r2SCAN+U and HSE06 gives β-manganese tetraborate a static ε_r of 8.2.

r2SCAN+U and HSE06 gives VF2 [P42/mnm] a static ε_r of 4.2.

r2SCAN+U and HSE06 predicts that orthorhombic VTiO4 [Pmn2_1, #31] has a static ε_r of 26.0.

GGA-PBEsol predicts that trigonal LaLuO3 (lanthanum lutetium oxide) [P3m1, #156] (+1.5% strain along the [11-20] axis, no transverse cell relaxation) has a static ε_r of 22.4. In experiments on unstrained LaLuO3 (perovskite, Pnma), the static permittivity is 22 (single crystal).

GGA-PBEsol predicts that LuHOSe [P21/m] has a static ε_r of 13.9.

r2SCAN meta-GGA gives monoclinic Bi2Ag2RbNaK2 [Pm, #6] (remark: doubtful) a static ε_r of 13.9.

GGA-PBEsol predicts that Ba2CdSe2F2 [P-4m2] has a static ε_r of 12.2.

r2SCAN meta-GGA predicts that hexagonal Sr3CoC3N3 [P6_3/m, #176] has a static ε_r of 11.9.

r2SCAN meta-GGA predicts that monoclinic VRbOBr4 [C2, #5] (remark: doubtful) has a static ε_r of 6.8.

r2SCAN meta-GGA predicts that TiO2(B) [C2/m] (+0.75% shear strain between [001] and [010]) has a static ε_r of 29.9. As measured, unstrained TiO2 (rutile, P42/mnm) has a static permittivity of 96 (293 K, 1 kHz to 100 MHz).

GGA-PBEsol predicts that tetragonal B2NP [I-42d, #122] has a static ε_r of 9.1.

r2SCAN+rVV10 and HSE06 gives orthorhombic VRbSe2 [Fddd, #70] a static ε_r of 8.1.

r2SCAN meta-GGA gives rhombohedral SnGa2SrO6 [R-3, #148] a static ε_r of 10.2.

r2SCAN meta-GGA gives orthorhombic GaScO3 [Pnma, #62] a static ε_r of 24.9.

r2SCAN meta-GGA predicts that rhombohedral V3TaSnO12 [R3c, #161] has a static ε_r of 15.4.

r2SCAN meta-GGA gives BaTa2N4 [Cc] a static ε_r of 11.8.